| compound | space group | case | theory | remark | surface energy [J/m^2] |
|---|---|---|---|---|---|
| Cu3Ta7O19 | P-1 | (10-1) surface | r2SCAN+U | may be polar | 1.33 |
| SrAgGe2 (strontium silver germanide) | Cmcm | (131)-oriented surface | r2SCAN | - | 0.64 |
| (10-14)-oriented intermetallic W6Mo surface | R-3m | - | r2SCAN+D4 | - | 4.03 |
| SrIrAs2 (strontium iridium arsenide) | Cmcm | (111)-oriented surface | r2SCAN | - | 0.74 |
| (110)-oriented ordered Hg0.25Zn0.75S surface | P-43m | - | r2SCAN+rVV10 | - | 0.58 |
| half-Heusler ScNiSb | F-43m | (100) surface, no spin | r2SCAN | may be polar | 1.58 |
| Y2NiRh | Fm-3m | (211) surface, no spin | PBEsol | - | 1.33 |
| (01-15)-oriented intermetallic ScHfMnCo3 surface | R3m | - | r2SCAN+rVV10 | - | 2.44 |
| (221)-oriented intermetallic NbCoCuIn surface | F-43m | - | r2SCAN | - | 1.91 |
| (20-21)-oriented intermetallic UPd2Al3 surface | P6/mmm | - | r2SCAN | - | 1.67 |
| Au2Sb (gold antimonide) | P63/mmc | (0001)-oriented surface, 17.1 Å thin film | WC | doubtful: it includes the strain energy of another functional's geometry | 1.25 |
| NaPb4S5 (sodium lead sulfide) | I4/m | (310)-oriented surface | r2SCAN+rVV10 | - | 0.39 |